r2SCAN run on UCo2Ge2 (I4/mmm) finished: nearest-neighbour Co–Ge distance = 2.34 Å, nearest-neighbour U–Co distance = 3.13 Å
HSE06 run on (010) Y6RuI10 surface (P-1), I termination above I and YI, from the bulk band edges finished: E_vac − E_VBM = 4.3 eV